Crystal & Symmetry & Method & Remark & Result \\
\hline
CuCo$_{3}$Ni$_{2}$ & Amm2 & EAM (force field) & - & lowest optical phonon at the zone centre (negative if imaginary) 110.1 cm⁻¹ \\
NiGe(001) (Pnma)/MoSe$_{2}$(0001) (P6$_{3}$/mmc) interface & - & r2SCAN+rVV10 & this method failed a lab check: work of separation & work of separation 0.467 J/m² \\